Formula & Symmetry & Method & S$_{vib}$ at 50 K [J/(mol K)] & S$_{vib}$ at 100 K [J/(mol K)] & S$_{vib}$ at 200 K [J/(mol K)] & S$_{vib}$ at 298 K [J/(mol K)] & S$_{vib}$ at 600 K [J/(mol K)] & S$_{vib}$ at 1000 K [J/(mol K)] \\
\hline
B$_{4}$C$_{4}$Nb$_{7}$ & #71 & r²SCAN & 6 & 44 & 142 & 234 & 448 & 628 \\